First-principles data

## IrSe4Ta [Cm, no. 8]
r2SCAN+rVV10 results
electron effective mass: 0.58 mₑ

## Au3Pd2Sn8 [P2/m, no. 10]
r²SCAN results
ρλ along the worst axis: 22.6 ×10⁻¹⁶ Ω m²

## GaSiTe [R-3m, no. 166]
r2SCAN+rVV10 results
r.m.s. amplitude of thermal vibration of Ga along the c-axis at T = 298 K: 0.113 Å
rms displacement of Ga perpendicular to c at 298 K: 0.113 Å
r.m.s. amplitude of thermal vibration of Si along the c-axis at T = 298 K: 0.108 Å
rms displacement of Si perpendicular to c at 298 K: 0.099 Å
r.m.s. amplitude of thermal vibration of Te along the c-axis at T = 298 K: 0.121 Å
rms displacement of Te perpendicular to c at 298 K: 0.105 Å

## C26H26N2O3S [P1]
r2SCAN+rVV10 shifted to the HSE06 gap results
direct-transition absorption onset at α = 10 × 10⁴ cm⁻¹: 2.30 eV
direct contribution to the absorption coefficient at 589 nm: 0.00 per μm

## Bi3Sn [Pmmn, no. 59]
r2SCAN+rVV10 results
reflectivity at 450 nm: 83 %
reflectivity at 550 nm: 82 %
reflectivity at 633 nm: 80 %
reflectivity at 650 nm: 80 %

## HfMoN3Zr [P63mc, no. 186]
PET-OMat-S (machine-learned potential) results
frequency of the lowest Γ-point optical mode (negative values denote imaginary frequencies): 56.79 cm^-1

## As2O9Zn4 [P21/c, no. 14], zinc self-interstitial, in the growth that favours it most
r2SCAN with HSE06 band edges results
remark: further charges may be stable
formation energy with the Fermi level at midgap: 0.11 eV

## Rb3Co2H9 [P63/mmc]
r²SCAN results
avg. Bader vol. (Rb): 28.5 Å^3
avg. Bader vol. (Co): 11.8 Å^3
avg. Bader vol. (H): 10.2 Å^3

## Ge3Mn5 [P63/mcm, no. 193]
r²SCAN results
G: 61 GPa
Young modulus: 153 GPa

## Rb2Sr2TeO6 [C2/m]
r²SCAN results
avg. Bader vol. (Rb): 26.5 Å^3
avg. Bader vol. (Sr): 17.6 Å^3
avg. Bader vol. (Te): 8.9 Å^3
avg. Bader vol. (O): 17.1 Å^3

## Nb9Ta2 [C2/m, no. 12]
r²SCAN results
tantalum 5d density of states at the Fermi energy per eV per tantalum atom: 1.15
niobium 4d density of states at the Fermi energy per eV per niobium atom: 1.20

## BaGeMoO6 [P312, no. 149]
r2SCAN+SOC results
spin splitting of the valence band: 34 meV
valence-band spin-splitting constant: 0.17 eV Å
SOC-induced conduction-band spin splitting: 0.00 meV

## LaNaO2 [I41/amd, no. 141]
HSE results
computed band-gap energy: 4.55 eV

## CCe2Sc2Si2 [I4/mmm, no. 139]
r²SCAN results
ε′(633 nm): 6.5
imaginary part of the relative permittivity at 633 nm: 14

## MnSi3Ta4 [I4/mcm, no. 140]
r²SCAN results
average Ta Bader charge: 0.81 e
average Mn Bader charge: 0.33 e
average Si Bader charge: -1.19 e

## Ca2Ge3SnZn4 [P-4m2, no. 115]
r²SCAN results
volumetric mass density: 5.59 g/cc

## VAg3 [I4/mmm]
HSE results
remark: not the ground state
mean density of states in a window of roughly ±0.2 eV centred on EF: 0.320 states/eV per atom
DOS spin polarization near EF: 4.21 %
highest spin magnetic moment among all atomic sites: 3.086 Bohr magnetons

## monoclinic Nb12O33W
r²SCAN results
cohesive energy with SOC: 6.70 eV per atom

## CoNbSe2 [P-4m2, no. 115], +3.6% biaxial strain in the (001) plane, other dimensions held
rVV10 results
strain energy Es: 22.12 meV atom⁻¹
mean in-plane stress σ∥ (positive = tensile): 4.288 GPa

## Pu2TcAu [P4/mmm]
r²SCAN results
Pu 6d PDOS per atom integrated over occupied states: 2.4
band center ε_6d − EF of occupied Pu states: -2.43 eV
Pu 5f PDOS per atom integrated over occupied states: 5.4
band center ε_5f − EF of occupied Pu states: -1.00 eV
Tc 4d PDOS per atom integrated over occupied states: 5.9
band center ε_4d − EF of occupied Tc states: -2.05 eV

## Pnma Co2Si(001) on F-43m InAs(110)
r2SCAN+rVV10 results
remark: this method failed a lab check: work of separation
work of separation: 2.15 J m-2

## CaGa2N2 [Pnnm, no. 58], (100) facet
r²SCAN results
E_surf: 1.14 J m-2

## AgCs2F6Pd [Fm-3m, no. 225]
r²SCAN results
average Cs Bader charge: 0.92 e
average Ag Bader charge: 0.97 e
average Pd Bader charge: 1.46 e
average F Bader charge: -0.71 e

## Ag4O5Te [I4/m, no. 87]
r²SCAN results
shortest Te–O bond length: 1.93 Å
shortest Ag–O bond length: 2.31 Å

## LaMn3O9Sr2 [C2/c, no. 15]
r2SCAN+U results
K0: 175 GPa

## BMg2NbO6 [Pnma, no. 62]
r2SCAN shifted to the HSE06 gap results
refractive index n (λ → ∞): 1.90
electronic contribution to the dielectric constant: 3.60
optical constant n at 589 nm: 1.93
double refraction at long wavelengths: 0.080
birefringence at 589 nm: 0.088
Abbe number: 40

## Fe2Pd5 [C2/c, no. 15], -1.6% uniaxial strain along [010]
MACE-MPA-0 (machine-learned potential) results
strain energy Es: 1.826 meV atom⁻¹
uniaxial stress (+ tensile, − compressive): -2.465 GPa

## monolayer GaTe on Td-MoTe2
r2SCAN+rVV10 results
unrelaxed interfacial cleavage energy: 0.225 J m-2
equilibrium interlayer distance deq: 3.64 Å
contact work function: 4.82 eV
vacuum-level shift ΔE_vac upon sheet adsorption: -0.0626 eV

## IrNiSn2 [Pmma, no. 51]
r²SCAN results
imaginary dielectric function ε2 (interband only) at 3 eV: 11
imaginary dielectric function ε2 (interband only) at 5 eV: 9.2

## CaS3Ti [P1, no. 1]
r²SCAN results
∂Eg/∂p: -83.8 meV/GPa
computed band gap volume deformation potential: 2.79 eV
computed dE_g^dir/d ln V: 2.71 eV
bulk modulus of elasticity: 33.3 GPa

## KEuCr2O8 [C2/m]
r2SCAN shifted to the HSE06 gap results
principal refractive index at 589 nm (16° from a): 1.87
refractive index along the b axis at 589 nm: 1.89
refractive index at 589 nm at 14° to the c axis: 1.90

## AgIn2Sr [R3m, no. 160]
r²SCAN results
ε′(633 nm): -5.2
imaginary part of the relative permittivity at 633 nm: 13